Crystal; Space group; Functional; Result
orthorhombic Mn16Ge3SbTe8; Cmmm, #65; r2SCAN; E_f -0.38 eV atom⁻¹
CaRhIrGe2; I-4m2; r2SCAN; "second-order elastic constant C11 230 GPa; second-order elastic constant C12 90.9 GPa; second-order elastic constant C13 70.9 GPa; second-order elastic constant C33 180 GPa; second-order elastic constant C44 60.1 GPa; second-order elastic constant C66 98.1 GPa"
YBi3S6; P21/m; AMSET without the carriers' screening of phonons (r2SCAN's bands fitted to HSE06's, with spin-orbit coupling); "electron mobility at 900 K (AMSET) 2 cm²/(V s); AMSET-calculated power factor (PF) at 900 K, maximised over electron concentration 2.1 μW/(cm K²); Seebeck coefficient calculated with AMSET at 900 K and an electron concentration of 10¹⁹ cm⁻³ -429 μV/K; zT_max (n-type, 900 K, assumed κ_lat) 0.18; AMSET electron mobility along the second-best axis at 900 K 3 cm²/(V s); 1/τ_POP (electrons, pure crystal, 900 K) 504.0 per ps"
ZrRhPtAu; Pmmm; HSE06; minimum optical phonon frequency ω_min at the Γ point (imaginary modes negative) 101.1 1/cm